Simulation summary

[PBE+D3(BJ)] SrSeS (space group Cc, No. 9): unit cell volume = 323.3 Å³, number of formula units Z = 4
[EAM (force field)] Pd4Al (space group I4/m): unit cell volume = 150.8 Å³, number of atoms in the cell = 10
[r2SCAN+SOC] Hf3ZrBi2As2 (space group P3m1, No. 156): unit cell volume = 180.3 Å³, number of atoms in the cell = 8
[r2SCAN] Hf2AuB2 (space group Cmmm, No. 65): unit cell volume (10 atoms) = 137.3 Å³
[r2SCAN+rVV10] Sr3Y3MgS8 (space group R-3m, No. 166): unit cell volume (hexagonal axes) = 1107 Å³, number of formula units Z = 3
[r2SCAN] BaVNiP2 (space group I-4m2): unit cell volume = 194.8 Å³, number of atoms in the cell = 10
[BEEF-vdW] LaMn2In2B (space group P4/mmm, No. 123): unit cell volume (6 atoms) = 114.7 Å³, volume per atom = 19.11 Å³
[SevenNet-l3i5 (machine-learned potential)] Pb4S3Se (space group P2/c, No. 13): unit cell volume = 445.6 Å³, number of formula units Z = 2, volume per atom = 27.85 Å³
[PBE] ScBN2 (space group P4/mmm): unit cell volume (4 atoms) = 37.40 Å³
[PBEsol] CdAs2 (space group I4_122, No. 98): unit cell volume (Z = 4) = 294.9 Å³
[PBEsol] RbAsCl2F2 (space group C2): unit cell volume (12 atoms) = 346.0 Å³, volume per atom = 28.83 Å³
[MS2] Ba2ZnV2O8 (space group P2_1/c, No. 14): unit cell volume (52 atoms) = 788.3 Å³
[MACE-MPA-0 (machine-learned potential)] ScBP2 (space group P-3m1, No. 164): unit cell volume (Z = 2) = 120.4 Å³
[HSE06+D3(BJ)] Sn3S4Te2 (space group C2/m): unit cell volume (Z = 2) = 457.9 Å³
[r2SCAN] CaSb2O4 (space group C2/m, No. 12): unit cell volume (Z = 4) = 480.5 Å³
[PBEsol] SnSi5C6 (space group P-4m2): unit cell volume = 134.0 Å³, number of formula units Z = 1
[r2SCAN] W (space group Im-3m): unit cell volume = 31.45 Å³, number of atoms in the cell = 2, volume per atom = 15.72 Å³
[r2SCAN] Ba2SnS4 (space group P2_1/m, No. 11): unit cell volume (Z = 2) = 421.1 Å³, volume per atom = 30.08 Å³
[LDA] ZrPt2S2Se4 (space group Cm, No. 8): unit cell volume = 366.8 Å³, number of atoms in the cell = 18
[PBEsol] InAlPAs (space group Pmm2, No. 25): unit cell volume = 95.95 Å³, number of formula units Z = 1, volume per atom = 23.99 Å³
[r2SCAN] NH4NaLi2Lu3Be2F17 (space group R3, No. 146): unit cell volume (hexagonal axes, Z = 3) = 941.4 Å³
[PBEsol] Au4Pd4Ge (space group I4/mmm, No. 139): unit cell volume (Z = 2) = 283.9 Å³
[r2SCAN] LaY5In3 (space group P63/mcm): unit cell volume = 522.7 Å³, number of atoms in the cell = 18, volume per atom = 29.04 Å³
[SevenNet-l3i5 (machine-learned potential)] Sr3ZrRuO7 (space group I4mm): unit cell volume = 349.8 Å³, number of atoms in the cell = 24